Simulation summary

r²SCAN run on tetragonal Co2ZrB2 (No. 139) finished: DOS(E_F) = 0.34 per eV per atom